Computed values

With r2SCAN meta-GGA, we obtain for NiPt3Si4 (P2_1/m) an electron–phonon mass-enhancement parameter λ of 0.36, a percentage of the electron-phonon coupling constant λ from the three lowest branches of 15 %, a Tc of 0.12 K, an anisotropic Tc of 0.16 K, a superconducting transition temperature from the McMillan formula of 0.14 K and an Allen–Dynes Tc of 0.14 K. With r2SCAN meta-GGA, we obtain for ScMnPd14 (P4/mmm) an average Bader volume per Sc atom of 9.6 Å3, an average Bader volume per Mn atom of 10.8 Å3 and an average Bader volume per Pd atom of 15.8 Å3. Calculations on Sr2CoUO6 (P21/c) with r2SCAN+U shifted to the HSE06 gap yield a photon energy at which the direct absorption coefficient reaches 1 μm⁻¹ of 3.86 eV, a theoretical absorption onset energy minus bandgap of 0.87 eV, a photon energy at which the direct absorption coefficient reaches 10 μm⁻¹ of 3.97 eV, a direct absorption coefficient at 589 nm of 0.00 per μm and an ideal PCE at 0.5 μm absorber thickness (direct transitions only) of 0.7 %. With r2SCAN shifted to the HSE06 gap, we obtain for CaAl2SiN4 (Pmn2_1) a n(0) of 2.05, an optical dielectric constant of 4.19, a refractive index at 589 nm of 2.09, an optical anisotropy Δn in the long-wavelength limit of 0.030, a birefringence Δn at 589 nm of 0.034 and a V-number of 36. With r2SCAN meta-GGA, we obtain for Ce5ThP6 (C2/m) a magnitude of the Ce spin magnetic moment with spin-orbit coupling of 0.88 μB and a net spin moment with SOC of 4.61 μB per formula unit. With r2SCAN+rVV10 with HSE06 band edges, we obtain for F on S's site in MgCd2Se2S (Cmc21) (in the growth that favours it most) (remark: further charges may be stable) a formation energy for EF in the middle of the band gap of 0.82 eV. Calculations on a Cu-site vacancy (V_{Cu}) in AgCu2TaSe4 (P-42m) (in the growth that favours it most) with r2SCAN+rVV10 with HSE06 band edges yield a formation energy for EF in the middle of the band gap of 0.07 eV. Calculations on Li7W5O16 (P1) with r2SCAN+U yield a 5d-projected electron count per W site in the occupied bands of 3.3, a W 5d-band center vs. VBM (occupied states) of -4.83 eV, a 2p-projected electron count per O site in the occupied bands of 5.0 and an O 2p-band center vs. VBM (occupied states) of -4.17 eV. Calculations on DyAlGe (Cmcm) with r2SCAN meta-GGA yield a rigidity modulus of 63.0 GPa, a modulus of elasticity in tension of 153 GPa, a Poisson's ratio σ of 0.22, a density of 7.22 g/cm^3, a bulk modulus (K) of 89.7 GPa and a universal anisotropy index A^U of 0.33. With HSE06 hybrid DFT, we obtain for HgMg3Te4 (Amm2) (+1% uniaxial strain along [001]) a theoretical Eg^dir of 1.698 eV. With HSE06 on a learned potential's paths, we obtain for vacancy-mediated Ca self-diffusion in Ca2MnSbO6 (P2_1/m) (ion charge: 2, path: the easiest) a migration energy barrier of 2.38 eV. With r2SCAN meta-GGA, we obtain for Sr2AgGa (P21/m) a spectral position of the reflectivity minimum of 450 nm and a R_min at the reflectivity dip of 40 %. With DFT (PBEsol), we obtain for NaBiSeTe (R3m) a lowest Γ-point phonon frequency excluding acoustic modes (imaginary reported as negative) of 77.98 1/cm, a direction-averaged optical dielectric constant of 12.57 and a long-wavelength index of refraction (isotropic average) of 3.545. Calculations on Rh2PdSi2 (P4/mbm) with r2SCAN meta-GGA yield an electric field gradient (EFG) Vzz at silicon nuclei of -2.65 ×10²¹ V/m² and an asymmetry parameter of the electric field gradient at Si of 0.88. With r2SCAN meta-GGA, we obtain for NbPd12Zn3 (P4/mmm) an optical reflectivity R at 450 nm of 55 %, an optical reflectivity R at 550 nm of 66 %, an optical reflectivity R at 633 nm of 66 % and an optical reflectivity R at 650 nm of 67 %. With r2SCAN meta-GGA, we obtain for Sc3Pt4 (R-3) a mean Bader effective charge QB of Sc of 1.70 e and a mean Bader effective charge QB of Pt of -1.27 e. Calculations on a (100)-oriented surface of BaSm2Te4 (Pnma) with r2SCAN+rVV10 (remark: 4f levels left out) yield a valence band maximum below the vacuum level of 4.64 eV. With r2SCAN+rVV10, we obtain for SrYbI4 (P2/m) a me* along c of 0.48 m₀, an electron mass parallel to the b-axis of 0.49 m₀ and a conduction-band effective mass along the bc-plane normal of 0.86 m₀. With r2SCAN+rVV10, we obtain for EuThTe6 (Amm2) a magnetic moment per atom of 0.82 μ_B/atom. With r2SCAN with HSE06 band edges, we obtain for F substituting for O (F_{O}) in AlSiO3 (P-31m) a FWHM at 300 K of the luminescence from hole capture by a centre of charge 0 of 0.89 eV. With r2SCAN meta-GGA, we obtain for Pd2PtB (Imm2) a spectral width of the hyperbolic regime of 0.00 eV and a mean interband ε″ (800–2500 nm) of 38. With r2SCAN meta-GGA, we obtain for Rb2PtSe2 (Immm) (+1.2% biaxial strain in the (100) plane) (remark: without LO-TO splitting) an ω_max(Γ) of 210 1/cm. Calculations on Cs2NiCl5 (I4mm) with DFT (PBEsol) yield an electron effective mass m* of 1.84 m₀. Calculations on PdAuSn6 (C2/m) with r2SCAN meta-GGA yield a formation energy from the elements of -0.08 eV per atom.